First-principles data

Task: estimate the PET-OMat-S+D3(BJ) (machine-learned potential) result for a neutral aluminum-on-antimony antisite in Al₅P₄Sb (I-4, #82) (40-atom cell, from the pure elements).
Answer: defect formation enthalpy ΔHf 2.91 eV

Q: What does r2SCAN meta-GGA give for BeCN₂ (Cc, #9)?
A: The volume is 7.2 A^3/atom.